Calculated properties

compound & symmetry & theory & result \\
\hline
CaY2Rh2 & No. 127 & DFT-r2SCAN & E_above_hull 74 meV atom⁻¹; cohesive energy Ec 4.87 eV/atom; DOS(EF) 0.57 per eV per atom; bare Sommerfeld coefficient 6.75 mJ/(mol K²); mass per unit volume 6.16 g/cc \\
CaBeOsO5 & C2/c & DFT-r2SCAN & E_above_hull 37 meV atom⁻¹; cohesive energy Ec 5.66 eV/atom; DOS(EF) 0.22 per eV per atom; bare Sommerfeld coefficient 4.16 mJ/(mol K²); mass per unit volume 5.97 g/cc; formation energy with SOC -2.138 eV/atom \\
VMnPd14 & No. 123 & DFT-r2SCAN & E_above_hull 12 meV atom⁻¹; cohesive energy Ec 4.27 eV/atom; DOS(EF) 1.01 per eV per atom; bare Sommerfeld coefficient 38.2 mJ/(mol K²); mass per unit volume 11.2 g/cc \\
Ba3CaIr2O9 & No. 164 & DFT-r2SCAN & E_above_hull 2 meV atom⁻¹; cohesive energy Ec 5.40 eV/atom; DOS(EF) 0.16 per eV per atom; bare Sommerfeld coefficient 5.7 mJ/(mol K²); mass per unit volume 7.73 g/cc; formation energy with SOC -2.217 eV/atom \\
WRh4Ir2Pt2 & C2/m & DFT-r2SCAN & E_above_hull 15 meV atom⁻¹; cohesive energy Ec 6.33 eV/atom; DOS(EF) 0.86 per eV per atom; bare Sommerfeld coefficient 18.18 mJ/(mol K²); mass per unit volume 17.58 g/cc; formation energy with SOC -0.178 eV/atom \\
FeNiP4 & No. 10 & DFT-r2SCAN & E_above_hull 15 meV atom⁻¹; cohesive energy Ec 4.23 eV/atom; DOS(EF) 0.14 per eV per atom; bare Sommerfeld coefficient 1.98 mJ/(mol K²); mass per unit volume 4.98 g/cc \\
CrNi2Pd6 & No. 69 & DFT-r2SCAN & E_above_hull 22 meV atom⁻¹; cohesive energy Ec 4.21 eV/atom; DOS(EF) 0.92 per eV per atom; bare Sommerfeld coefficient 19.53 mJ/(mol K²); mass per unit volume 10.71 g/cc \\
Ba2AuZnGe2 & No. 187 & DFT-r2SCAN & E_above_hull 13 meV atom⁻¹; cohesive energy Ec 3.45 eV/atom; DOS(EF) 0.53 per eV per atom; bare Sommerfeld coefficient 7.56 mJ/(mol K²); mass per unit volume 6.73 g/cc; formation energy with SOC -0.671 eV/atom \\